Calculated properties

With RPA@r2SCAN, we obtain for cubic BaSrIn2O6 (Fm-3m) (remark: doubtful: the cell and its end members may not have kept one structure) an energy of mixing from BaInO3 and SrInO3 in the Pm-3m structure of -7.970 meV/atom.